Q: What does PET-OMAD-S+D3(BJ) (machine-learned potential) give for Ba1 K2 S2 in No. 164?
A: The volume of the conventional unit cell (Z = 1) is 150.9 Å³.